First-principles data

Pb3VBr8 (space group R-3m) / r2SCAN with spin–orbit coupling / magnetocrystalline anisotropy energy per unit volume 0.022 MJ/m³ / magnetic anisotropy energy (MAE) 0.056 meV per magnetic atom
Nb5VSn2 (space group P-4m2) / r2SCAN with spin–orbit coupling / magnetocrystalline anisotropy energy per unit volume -0.25 MJ/m³ / magnetic anisotropy energy (MAE) -0.23 meV per magnetic atom
KLiCoO3 (space group Cmcm) / r2SCAN with spin–orbit coupling / magnetocrystalline anisotropy energy per unit volume 0.24 MJ/m³ / magnetic anisotropy energy (MAE) 0.10 meV per magnetic atom
Mn2TaSe6 (space group C2/m) / r2SCAN with spin–orbit coupling / magnetocrystalline anisotropy energy per unit volume 0.11 MJ/m³ / magnetic anisotropy energy (MAE) 0.069 meV per magnetic atom / hardness parameter κ 0.93 / upper bound on (BH)_max 32 kJ/m³ / net spin magnetization 0.40 T
Fe3Pt4Zn (space group Pmmm) / r2SCAN with spin–orbit coupling / magnetocrystalline anisotropy energy per unit volume 0.95 MJ/m³ / magnetic anisotropy energy (MAE) 0.22 meV per magnetic atom